DFT results

r²SCAN gives CoNiPd3 in P21/m a resistivity times mean free path along worst axis of 10.9 ×10⁻¹⁶ Ω m² and a spin polarisation of current of 40 %.
r²SCAN predicts that Cr2B3 in Cmcm has a resistivity times mean free path along worst axis of 28.0 ×10⁻¹⁶ Ω m².